Computed values

formula; symmetry; functional; Re(ε) at 633 nm; ε″(633 nm)
Cr1 Mo2 Ti1; F-43m; r2SCAN; 0.72; 32
Au1 La2 Mg4 Ni1; Amm2; r2SCAN; -7.5; 25
chromium aluminium carbide; R-3m; r2SCAN; -4.4; 25
Al9 Co3 Sc2; Cmcm; r2SCAN; 10; 24
ScRhZn11; C2/m; r2SCAN; -6.1; 18
Ag10 Ba1 Y1; Pmmm; r2SCAN; -12; 7.6
Al1 B2 Ni6; Immm; r2SCAN; -5.5; 22
Co2 Ge1 Si1 Y1; I4mm; r2SCAN; -2.8; 13